First-principles data

Formula, Space group, Functional, Result
LiAgO, "Cmme, orthorhombic", DFT-r2SCAN, cell volume 146.8 Å³; number of atoms in the cell 12
Pd3Si, Pm-3m, MACE-MPA-0 (machine-learned potential), cell volume (4 atoms) 58.24 Å³